Formula	Space group	Functional	Remark	Result
Na3Y3PdO8	R-3m, no. 166	r2SCAN	-	conventional cell volume (hexagonal axes, 45 atoms) 626.0 Å³
TaWC2	C2/m, no. 12	r2SCAN	-	unit cell volume (Z = 6) 259.6 Å³
TaNbW2S4Se4	P-6m2, no. 187	GFN1-xTB (tight binding)	-	volume of the conventional unit cell 208.9 Å³; number of atoms in the cell 12
Ti2V3CN4	P-6m2	MS-PBEl	-	unit cell volume (Z = 1) 92.70 Å³
Cs2Pd3Se4	Fmmm	r2SCAN	-	conventional cell volume 1064 Å³; number of formula units Z 4; volume per atom 29.55 Å³
LiGaO2	P-4m2, no. 115	r2SCAN+rVV10	-	cell volume (Z = 1) 41.84 Å³
MgCdZn2O4	Pm, no. 6	PBEsol	-	volume of the conventional unit cell 102.9 Å³; number of formula units Z 1; volume per atom 12.86 Å³
LiMn2O4	Imma, no. 74	PBEsol	not the ground state	unit cell volume 266.8 Å³; number of formula units Z 4
TaSnSe2	P-6m2, no. 187	MACE-MPA-0 (machine-learned potential)	-	unit-cell volume 96.48 Å³; number of atoms in the cell 4
BaTaN2	R-3m, no. 166	HSE06	-	volume of the conventional unit cell (hexagonal axes, 12 atoms) 171.0 Å³; volume per atom 14.25 Å³
ZnBeO2	I-42d, no. 122	r2SCAN	-	unit cell volume (16 atoms) 143.4 Å³
MgScZr	P4/nmm	MACE-MPA-0 (machine-learned potential)	-	unit cell volume (6 atoms) 140.4 Å³; volume per atom 23.41 Å³
Ca2MgAg	Cmmm, no. 65	r2SCAN	-	unit-cell volume 224.2 Å³; number of formula units Z 2
ScInGaN3	Imm2	PET-OMat-S (machine-learned potential)	-	cell volume 138.3 Å³; number of formula units Z 2
Ruddlesden–Popper Sr4Ru3O10	Cmce, no. 64	r2SCAN	-	unit cell volume 871.1 Å³; number of atoms in the cell 68
Cd2SeTe	Ima2, no. 46	PBEsol	-	unit-cell volume 997.0 Å³; number of formula units Z 8